Calculated properties

GaRuSbO6 (P4_2nm) by r2SCAN → vibrational entropy (50 K) 4.5 J/(mol K), vibrational entropy (100 K) 26.1 J/(mol K), vibrational entropy (200 K) 85.5 J/(mol K), vibrational entropy (298 K) 142.2 J/(mol K), vibrational entropy (600 K) 271.8 J/(mol K), vibrational entropy (1000 K) 379.8 J/(mol K)
CaHf(BO3)2 (R-3) by r2SCAN → vibrational entropy (50 K) 9 J/(mol K), vibrational entropy (100 K) 38 J/(mol K), vibrational entropy (200 K) 103 J/(mol K), vibrational entropy (298 K) 160 J/(mol K), vibrational entropy (600 K) 291 J/(mol K), vibrational entropy (1000 K) 405 J/(mol K)
ThOs2Si2 (I4/mmm) by r2SCAN → vibrational entropy (50 K) 16.5 J/(mol K), vibrational entropy (100 K) 51.5 J/(mol K), vibrational entropy (200 K) 109.5 J/(mol K), vibrational entropy (298 K) 151.5 J/(mol K), vibrational entropy (600 K) 233.0 J/(mol K), vibrational entropy (1000 K) 296.0 J/(mol K)
orthorhombic chrome carbide (Cr3C2) by r2SCAN → vibrational entropy (50 K) 1.5 J/(mol K), vibrational entropy (100 K) 12.0 J/(mol K), vibrational entropy (200 K) 46.5 J/(mol K), vibrational entropy (298 K) 79.5 J/(mol K), vibrational entropy (600 K) 154.0 J/(mol K), vibrational entropy (1000 K) 214.5 J/(mol K); vs experiment: standard entropy = 85.44 J/(mol K) (298 K)